DFT results

## monoclinic Cs3CeY2Te6 (space group No. 12)
r2SCAN+rVV10 results
Vzz(Y): 0.41 ×10²¹ V/m²
asymmetry parameter η of the Y EFG tensor: 0.24